DFT results

formula; space group; method; result
monoclinic MnV2Se2S2; C2/m, monoclinic; r2SCAN; "phonon free energy F_ph(50 K) 36 meV per atom; phonon free energy F_ph(100 K) 34 meV per atom; phonon free energy F_ph(200 K) 18 meV per atom; phonon free energy F_ph(298 K) -7 meV per atom; phonon free energy F_ph(600 K) -128 meV per atom; phonon free energy F_ph(1000 K) -347 meV per atom"
monoclinic CsAuSeS2; C2/c, monoclinic; r²SCAN+rVV10; "S 3p orbital occupancy per atom 4.6; sulfur 3p band centre (filled states only, valence band top at zero) -2.83 eV"